HSE06 predicts that monoclinic Ti9Te16 (space group P2/m, monoclinic) has a largest absolute integrated magnetization in any Ti atomic sphere of 1.01 μ_B.

r2SCAN+U+rVV10 gives orthorhombic C3H7MnNO6 (space group Pna2_1, orthorhombic) a ⟨μ_spin(Mn)⟩ including induced moments of 5 μ_B.